When Al2Ge (space group P6_3/mmc, no. 194) is calculated with rev-vdW-DF2 (remark: without LO-TO splitting), the highest Γ-point phonon frequency is 393 cm⁻¹. When Cs2B2S7 (space group C2/c, no. 15) is calculated with HSE06, the theoretical band gap is 3.9 eV. We ran r²SCAN+U on CeAc3O6 (space group R-3, no. 148) and found that its ⟨q_Bader⟩(Ce) is 2.07 e, its ⟨q_Bader⟩(Ac) is 2.22 e and its ⟨q_Bader⟩(O) is -1.46 e. We ran a dielectric-dependent hybrid with spin–orbit coupling on the YScO3/PbZr0.25Ti0.75O3 heterojunction on a (001) BiScO3 substrate (remark: this method failed a lab check: barrier for electrons) and found that its barrier height for electrons going from the first layer to the second layer is -3.01 eV. Measurements on Rb2Mn3S4 (Ibam) find a density of 3.37 g/cm³ (orthorhombic, Cs2Mn3S4 type, single crystal, pycnometry). We ran r²SCAN+rVV10 on Rb2Mn3S4 (space group Ibam, no. 72) and found that its D_calc is 3.56 g/cm3, its decomposition energy (negative if stable) is -80 meV atom⁻¹ and its E_coh is 4.02 eV/atom. We ran r²SCAN+rVV10 on Tl3CrSb3S8 (space group R-3m, no. 166) and found that its magnitude of the Cr spin magnetic moment with spin-orbit coupling is 2.65 μ_B and its net spin magnetisation including spin-orbit coupling is 2.01 μB per formula unit. When Pd6Ag3Sb (space group P21/m) is calculated with r²SCAN, the bare plasma frequency ωpl is 3.80 eV, the r.m.s. Fermi speed is 5.33 ×10⁵ m/s, the λ × ρ0 is 19.4 ×10⁻¹⁶ Ω m², the minimum plasma frequency is 3.30 eV, the maximum plasma frequency is 4.29 eV and the resistivity–mean free path product along the best axis is 16.0 ×10⁻¹⁶ Ω m². When the (010) surface of CuGeF6 (space group P-1) (ending in F over 2 F) is calculated with r²SCAN, the shift of the outer F atoms toward the vacuum, relative to the slab midplane is -0.01 Å. We ran LDA on Au4TeSeS6 (space group P1, no. 1) (remark: doubtful) and found that its directional harmonic mean hole mass ⟨1/mh*⟩⁻¹ is 1.097 m_e. We ran r²SCAN on Rb4Nd3ErO8 (space group R-3m) and found that its energy offset between the first and second valence bands is 0.00 eV. When Sc3Ni2CuZn3 (space group P-62m, no. 189) is calculated with r²SCAN, the bare plasma frequency ωpl is 4.57 eV, the r.m.s. Fermi speed is 4.22 ×10⁵ m/s, the λ × ρ0 is 10.8 ×10⁻¹⁶ Ω m², the minimum plasma frequency is 4.00 eV, the maximum plasma frequency is 5.55 eV and the resistivity–mean free path product along the best axis is 7.40 ×10⁻¹⁶ Ω m². We ran SevenNet-0 (machine-learned potential) on Zr2N (space group P42/mnm) and found that its frequency of the lowest Γ-point optical mode (negative values denote imaginary frequencies) is 97.91 cm⁻¹. When Y4Ge3Si (space group Pmm2, no. 25) is calculated with r²SCAN, the wavelength of the dip in reflectivity is 630 nm and the minimum reflectance of the dip is 40 %. We ran r²SCAN on BiPaMoO6 (space group P-31c, no. 163) and found that its energy above the ground-state hull is 174 meV atom⁻¹, its E_coh is 5.91 eV/atom, its D_calc is 7.98 g/cm3 and its heat of formation with spin-orbit effects included is -2.383 eV/atom. Measurements on SiO2 (phase not stated) find a mean surface energy of 0.287 J/m². We ran r²SCAN on the (013) SiO2 surface (space group P2_12_12_1, no. 19) and found that its specific surface energy is 2.0 J/m^2. We ran r²SCAN with HSE06 band edges on a vacant sulfur site in CuMg2GaS4 (space group I-42m, no. 121) (under the most favorable growth conditions for the defect) and found that its energy of defect formation with the Fermi level at the gap centre is 2.29 eV. When a titanium-on-lanthanum substitution in La2FeZnO6 (space group R-3, no. 148) (sublattice concentration 1/8) is calculated with HSE06 (remark: doubtful: the cells may differ in a second way, such as a distortion that only some of them made, so their differences needn't come from the stated change), the mean density of states in a window of roughly ±0.4 eV centred on EF is 0.006 states/eV per atom. We ran HSE06 with spin–orbit coupling on holes in the valence band of AlB2-type MgB2 and found that its Seebeck coefficient α for a doping density of 1e+18/cm³ at 300 K is 3 μV/K, its Seebeck coefficient α for a doping density of 1e+19/cm³ at 300 K is 3 μV/K, its Seebeck coefficient α for a doping density of 1e+20/cm³ at 300 K is 3 μV/K and its Seebeck coefficient α for a doping density of 1e+21/cm³ at 300 K is 3 μV/K. We ran r²SCAN on Ti4WBi2 (space group I4/mcm, no. 140) and found that its max. atomic-sphere spin moment ms is 0.21 μ_B, its average spin splitting within 1 eV below the valence band maximum is 0.034 eV, its mean spin-splitting energy over the first 1 eV of the unoccupied bands is 0.041 eV, its maximal spin polarization P of the charge current is 9 % and its E(best non-AM order) − E(best AM order) is -2.6 meV per magnetic atom. When Ce2ZrS5 (space group Pnma, no. 62) is calculated with r²SCAN, the theoretical band gap is 0.4 eV. When MgInCl3 (space group Pm-3m, no. 221) is calculated with vdW-DF-cx, the cell volume per atom is 25 Å³ per atom. We ran r²SCAN on the (100) HfTaN surface (space group P4/nmm, no. 129) (terminated by half a layer of HfTaN over HfTaN) and found that its specific surface energy is 2.7 J/m^2. When PtGeSe (space group P2_1/c, no. 14) is calculated with r²SCAN, the formation energy from the elements is -0.6 eV/atom. We ran r²SCAN+U on Mg2FeTa2O8 (space group C2/c, no. 15) and found that its local magnetic moment on Fe is 3.44 μ_B. When Cu3AuAl2 (space group I4_1/amd, no. 141) is calculated with r²SCAN, the dNN(Cu–Cu) is 2.52 Å, the distance between the nearest copper and aluminum atoms is 2.64 Å and the distance between the nearest copper and gold atoms is 2.64 Å. We ran r²SCAN on Mg2Ni2RuZn5 (space group P4/mbm, no. 127) and found that its product of resistivity and electron mean free path along the least favourable axis is 30.3 ×10⁻¹⁶ Ω m² and its spin polarization of the current is 22 %. We ran HSEsol on CuCoSnSe4 (space group Imma) (+2% biaxial strain in the (001) plane) and found that its theoretical band gap is 0.8 eV. When Na3Li3MgCl8 (space group R-3m, no. 166) is calculated with r²SCAN, the electron effective mass is 0.44 m_e. We ran r²SCAN on Co5SiB2 (space group I4/mcm, no. 140) and found that its D_calc is 7.74 g/cm3, its decomposition energy (negative if stable) is 17 meV atom⁻¹, its E_coh is 5.34 eV/atom and its density of states at the Fermi energy is 0.35 per eV per atom. When La2Pd4Al3Si (space group P-4m2) is calculated with r²SCAN, the reflectivity for light of wavelength 450 nm is 47 %, the reflectivity for light of wavelength 550 nm is 55 %, the reflectivity for light of wavelength 633 nm is 61 % and the reflectivity for light of wavelength 650 nm is 62 %. We ran optB88-vdW on Hf2ZrTaW4Si4 (space group Amm2, no. 38) ((1,1) superlattice) and found that its mean density of states in a window of roughly ±0.4 eV centred on EF is 0.671 states/eV per atom. We ran r²SCAN on Ga2SeS2 (space group Imm2, no. 44) and found that its electron effective mass is 0.25 m_e.